DFT-PBEsol predicts that trigonal Ag₄In₃Sn₃ (space group P3m1) has an average volume per atom of 23.0 Å³ per atom.
DFT-r2SCAN predicts that cubic ScRuAl₃ (space group Pm3̄m) has an average volume per atom of 16.1 Å³ per atom.
r²SCAN+rVV10 gives Cs2Cd6Te7 (space group P42nm) an average volume per atom of 37.8 Å³ per atom.
r²SCAN+rVV10 predicts that rhombohedral PdPbF₆ (space group R3̄) has an average volume per atom of 14.7 Å³ per atom.